Calculated properties

Zn₉Rh₂Y₃ [Immm] by r2SCAN meta-GGA -> volume of the conventional unit cell (28 atoms) 482.2 Å³
ZnCdMg₂S₄ [I4̄2m] by LC-ωPBE -> cell volume 350.5 Å³, number of atoms in the cell 16
Ti₂SrBa₂O₇ [Cmmm] by rigid-ion Morse (force field) -> unit cell volume 667.2 Å³, number of formula units Z 4
Al₄InTl₃Na₄K₄F₂₄ [P4̄2m] by r²SCAN+rVV10 -> volume of the unit cell (40 atoms) 538.8 Å³
SrSi [Pnma] by r2SCAN meta-GGA -> volume of the conventional unit cell (Z = 4) 220.6 Å³, volume per atom 27.57 Å³
Zn5S2Se3 [I-4m2] by DFT-LDA -> unit cell volume 410.6 Å³, number of formula units Z 2
Ag₂Pt₃Pd [P3̄m1] by r2SCAN meta-GGA -> cell volume V 94.32 Å³, number of formula units Z 1, volume per atom 15.72 Å³
SnGe [I4̄m2] by DFT (PBEsol) -> unit cell volume 90.03 Å³, number of formula units Z 2
InTe (indium monotelluride) [P6₃/mmc] by PBE+D3(BJ) -> conventional cell volume 283.4 Å³, number of formula units Z 4, volume per atom 35.43 Å³
Al₂Cu₂PtNiTi₂ [P4̄m2] by r2SCAN meta-GGA -> cell volume (Z = 1) 108.8 Å³, volume per atom 13.60 Å³
ZnAs (zinc monoarsenide) [Pbca] by OFR2 -> volume of the unit cell 304.0 Å³, number of atoms in the cell 16
Nb₄BaO₆ [P4/mmm] by r2SCAN meta-GGA -> unit cell volume (Z = 1) 144.3 Å³
WTaAl10 [P312] by EAM (force field) -> cell volume (Z = 1) 202.2 Å³
Al₂Ga₂N₃P [Pmm2] by MS2 -> unit cell volume (Z = 1) 101.6 Å³, volume per atom 12.70 Å³
NiB4O7 [P6522] by r²SCAN+U -> cell volume (72 atoms) 548.6 Å³
AsS2 [C2/m] by r²SCAN+D3(BJ) -> cell volume V 274.4 Å³, number of formula units Z 4